| compound | symmetry | theory | result |
|---|---|---|---|
| hexagonal GdZnSi | P-6m2 | r²SCAN | unit cell volume 60.09 Å³; number of formula units Z 1 |
| cubic Rb3DyF6 | Fm-3m | r²SCAN | unit cell volume 876.8 Å³; number of formula units Z 4 |
| hexagonal MnCrN2 | P63/mmc | r²SCAN | unit cell volume 71.20 Å³; number of atoms in the cell 8 |
| Mg3SSeTe | Cm | r²SCAN | unit cell volume (Z = 2) 326.6 Å³; volume per atom 27.22 Å³ |